Compound  Symmetry  Method  Result
ScAsS  Cmce, No. 64  r2SCAN  cell volume V (Z = 8) 437.5 Å³
MgCdPbHgSe₄  I4̄, No. 82  CHGNet 0.3.0 (machine-learned potential)  cell volume V (Z = 2) 503.8 Å³
Zn₂NF  I4₁/amd, No. 141  PET-MAD-S 1.6 (machine-learned potential)  cell volume V 176.3 Å³; number of formula units Z 4
MnGeSi₂N₅  P2₁/m, No. 11  r2SCAN  cell volume V 198.2 Å³; number of atoms in the cell 18